τ-AlMn (#123) was studied in r²SCAN with spin-orbit coupling in second variation, where its orbital magnetic moment of the most magnetic atom (r2SCAN) equals 0.006 μ_B.

Within r²SCAN with spin-orbit coupling in second variation, FeMnO₃ (#9) (remark: hardly tested for such a crystal) is found to have an orbital magnetic moment of the most magnetic atom (r2SCAN) of 0.015 μ_B.

Fe₄ThB (#191) was studied in r²SCAN with spin-orbit coupling in second variation, where its orbital magnetic moment of the most magnetic atom (r2SCAN) equals 0.024 μ_B.

Within r²SCAN with spin-orbit coupling in second variation, Co₄Mn₉Po₃ (#65) is found to have an orbital magnetic moment of the most magnetic atom (r2SCAN) of 0.052 μ_B.